Simulation summary

We ran HSE06+SOC on p-type conduction in Tl$_{2}$HgGeTe$_{4}$ (I$\bar{4}$2m, #121) and found that its Seebeck coefficient at 600 K and a carrier concentration of 1e+18 cm⁻³ is -52 uV/K, its Seebeck coefficient at 600 K and a carrier concentration of 1e+19 cm⁻³ is 277 uV/K, its Seebeck coefficient at 600 K and a carrier concentration of 1e+20 cm⁻³ is 130 uV/K and its Seebeck coefficient at 600 K and a carrier concentration of 1e+21 cm⁻³ is 64 uV/K.